DFT results

Cs2Rb2HFBr2 (space group P2/m, no. 10) by LDA (remark: doubtful: the cell and its end members may not have kept one structure) → energy relative to the composition-weighted average of Rb4HFBr2 and Cs4HFBr2 in their P2/m forms 31.90 meV/atom